formula; space group; method; result
Mg2SnI6; C2/m; r2SCAN+rVV10; "E_hull 12 meV/atom; cohesive energy per atom 2.73 eV atom⁻¹; calculated density 4.66 g/cm3; formation enthalpy with spin-orbit coupling -0.958 eV atom⁻¹"
CaIrCuSi2; I-4m2; DFT (r2SCAN); "reflection dip wavelength λ_dip 440 nm; dip reflectivity R_dip 31 %"